DFT results

Compound, Symmetry, Functional, Result
MgZn2Te3, No. 119, r2SCAN, unit cell volume 363.1 Å³; number of atoms in the cell 12
Mn4CoGa, No. 12, PET-OMat-S (machine-learned potential), unit cell volume 141.8 Å³; number of atoms in the cell 12
KNi2AlO6, No. 63, r²SCAN+U, unit cell volume 515.6 Å³; number of atoms in the cell 40; volume per atom 12.89 Å³
Pd4Cu2InGa, No. 139, LAK, unit cell volume 250.1 Å³; number of formula units Z 2
magnesium orthogermanate (Mg2GeO4), No. 70, HSE06, unit cell volume 623.6 Å³; number of atoms in the cell 56
strontium indate (SrIn2O4), No. 227, HSE06, unit cell volume (56 atoms) 844.5 Å³; volume per atom 15.08 Å³
PtRhO2, No. 166, PBEsol, unit cell volume (hexagonal axes) 139.8 Å³; number of atoms in the cell 12
rock-salt YAs, Fm-3m, PBE, unit cell volume (Z = 4) 197.3 Å³
MnFePt4Al2, No. 166, PET-OMat-S (machine-learned potential), unit cell volume (hexagonal axes) 352.8 Å³; number of formula units Z 3
Tl2Pb2CrO6, No. 139, PBE, unit cell volume (22 atoms) 338.8 Å³
SnSi4, No. 74, PET-MAD-S 1.6 (machine-learned potential), unit cell volume 455.3 Å³; number of atoms in the cell 20
Ta2ZrC2Si, No. 107, PET-MAD-S 1.6 (machine-learned potential), unit cell volume 170.9 Å³; number of formula units Z 2
Cs2MgBrCl3, No. 71, MACE-MPA-0+D3(BJ) (machine-learned potential), unit cell volume (14 atoms) 462.5 Å³; volume per atom 33.04 Å³
manganese arsenide (MnAs), No. 62, LDA, unit cell volume 105.7 Å³; number of formula units Z 4; volume per atom 13.22 Å³
Rb2NaVO4, No. 36, r2SCAN, unit cell volume 604.2 Å³; number of atoms in the cell 32
In2Al5P2As5, No. 160, PBE+D3, unit cell volume (hexagonal axes) 1006 Å³; number of atoms in the cell 42